{"compound": "monoclinic CsNiSn3O8", "space_group": "Cm, monoclinic", "method": "DFT (r2SCAN)", "remark": "another spin order may be lower", "total spin moment per formula unit [μB]": 1.00}
{"compound": "LiSr7Ir16O48", "space_group": "Cm", "method": "DFT (r2SCAN)", "remark": "the magnetic order is undecided", "total spin moment per formula unit [μB]": 0.00}
{"compound": "monoclinic CsRb2I6Br", "space_group": "C2/m, monoclinic", "method": "r2SCAN+rVV10", "total spin moment per formula unit [μB]": 0.00}
{"compound": "tetragonal KLaRu2O6", "space_group": "P4/mmm, tetragonal", "method": "PW91", "remark": "doubtful", "total spin moment per formula unit [μB]": 0.39}
{"compound": "tetragonal Al4CON2", "space_group": "I-4, tetragonal", "method": "hybrid DFT (HSE06)", "total spin moment per formula unit [μB]": 0.00}
{"compound": "tetragonal BaSiP2", "space_group": "I-42d, tetragonal", "method": "DFT (r2SCAN)", "total spin moment per formula unit [μB]": 0.00}
{"compound": "tetragonal AgFeRh4Al2", "space_group": "P4/mmm, tetragonal", "method": "DFT (PBEsol)", "remark": "another spin order may be lower", "total spin moment per formula unit [μB]": 4.43}
{"compound": "cubic Ti4Pd2N", "space_group": "Fd-3m, cubic", "method": "DFT (r2SCAN)", "total spin moment per formula unit [μB]": 1.18}
{"compound": "orthorhombic VNbO4", "space_group": "Pmma, orthorhombic", "method": "DFT (PBEsol)", "remark": "another spin order may be lower", "total spin moment per formula unit [μB]": 1.64}
{"compound": "Be2Si", "space_group": "Fm-3m", "method": "DFT (r2SCAN)", "total spin moment per formula unit [μB]": 0.00}
{"compound": "trigonal TiBr2", "space_group": "P-3m1, trigonal", "method": "vdW-DF-cx", "remark": "in its own antiferromagnetic order", "total spin moment per formula unit [μB]": 0.00}
{"compound": "monoclinic Hf2Cr3Fe", "space_group": "C2/m, monoclinic", "method": "DFT (r2SCAN)", "total spin moment per formula unit [μB]": 2.54}
{"compound": "CsCd2ScTe4", "space_group": "P3m1", "method": "DFT (r2SCAN)", "total spin moment per formula unit [μB]": 0.00}
{"compound": "monoclinic CuMg2InW4O16", "space_group": "P2/c, monoclinic", "method": "hybrid DFT (HSE06)", "total spin moment per formula unit [μB]": 0.00}
{"compound": "tetragonal In2SbTe", "space_group": "P4/mmm, tetragonal", "method": "r2SCAN+rVV10", "total spin moment per formula unit [μB]": 0.00}
{"compound": "cubic TaRu2Zn", "space_group": "Fm-3m, cubic", "method": "DFT (r2SCAN)", "total spin moment per formula unit [μB]": 0.00}
{"compound": "monoclinic Y4AgGa3", "space_group": "P21/m, monoclinic", "method": "DFT (r2SCAN)", "remark": "the magnetic order is undecided", "total spin moment per formula unit [μB]": 1.50}
{"compound": "rhombohedral Li2HfTaIrPtGa2", "space_group": "R3m, rhombohedral", "method": "hybrid DFT (HSE06)", "total spin moment per formula unit [μB]": 0.00}
{"compound": "tetragonal HfV2O4", "space_group": "I41/amd, tetragonal", "method": "mBEEF", "total spin moment per formula unit [μB]": 0.00}
{"compound": "Cr3FeSi4", "space_group": "R3", "method": "DFT-LDA", "remark": "another spin order may be lower", "total spin moment per formula unit [μB]": 2.82}
{"compound": "trigonal BaCrAsO6", "space_group": "P312, trigonal", "method": "r2SCAN+U", "total spin moment per formula unit [μB]": 0.00}
{"compound": "rhombohedral Ti3Al2", "space_group": "R-3m, rhombohedral", "method": "hybrid DFT (HSE06)", "remark": "doubtful", "total spin moment per formula unit [μB]": 1.56}
{"compound": "trigonal RbScVBr6", "space_group": "P-31c, trigonal", "method": "r2SCAN+U+rVV10", "total spin moment per formula unit [μB]": 3.00}
{"compound": "monoclinic ScVO4", "space_group": "P2/c, monoclinic", "method": "r2SCAN+U", "total spin moment per formula unit [μB]": 0.00}
{"compound": "tetragonal CaRu2As2", "space_group": "I4/mmm, tetragonal", "method": "DFT (r2SCAN)", "total spin moment per formula unit [μB]": 0.00}
{"compound": "tetragonal Ca2LaZn2Si2O8(AsO4)", "space_group": "I41/acd, tetragonal", "method": "DFT (r2SCAN)", "total spin moment per formula unit [μB]": 0.00}
{"compound": "AgMnSbO4F2", "space_group": "P-1", "method": "r2SCAN+U+rVV10", "remark": "the magnetic order is undecided", "total spin moment per formula unit [μB]": 3.00}
{"compound": "trigonal SrFe2O6", "space_group": "P-31m, trigonal", "method": "AM05", "remark": "other calculations of this phase find no net moment", "total spin moment per formula unit [μB]": 6.00}
{"compound": "tetragonal BaY2Hf3Te3", "space_group": "I4/mmm, tetragonal", "method": "DFT (r2SCAN)", "total spin moment per formula unit [μB]": 0.00}
{"compound": "tetragonal K3CrF7", "space_group": "P4/mbm, tetragonal", "method": "PBE+U", "remark": "another spin order may be lower", "total spin moment per formula unit [μB]": 2.00}
{"compound": "KHgF3", "space_group": "R3c", "method": "DFT (r2SCAN)", "total spin moment per formula unit [μB]": 0.00}
{"compound": "monoclinic PdGaF7", "space_group": "C2, monoclinic", "method": "r2SCAN+rVV10", "total spin moment per formula unit [μB]": 0.00}